- ordered NbAs0.25P0.75 [No. 25], -4.5% biaxial strain in the (001) plane: MS-PBEl near-Fermi-level density of states (DOS, window half-width ≈ 0.2 eV) 0.188 states/eV per atom, strain energy Es 77.56 meV/atom, average in-plane stress (tensile positive) -16.92 GPa
- ScAl2Si2 [P-3m1]: PET-MAD-S 1.6 (machine-learned potential) cell volume per atom 18.4 Å³ per atom